r²SCAN with HSE06 band edges predicts that Ge (110) contacted by La2Sn5 (remark: this method failed its lab check) has an n-type Schottky barrier height of 0.66 eV and a p-type Schottky barrier height of -0.01 eV.
r²SCAN gives AlGaAs2 (110) contacted by V3Rh an interfacial energy of 1.02 J m⁻².